Computed values

1. Mn2Sc2CSi2 in I4/mmm: PBEsol+DMFT electronic specific heat coefficient 59.255 mJ/(mol K²)
2. AgLa4C in C2/c: r2SCAN E_above_hull 71 meV per atom, E_coh per atom 4.50 eV atom⁻¹, N(E_F) 0.78 per eV per atom, band-structure Sommerfeld coefficient γ_band 11.10 mJ/(mol K²), mass per unit volume 6.50 g/cm3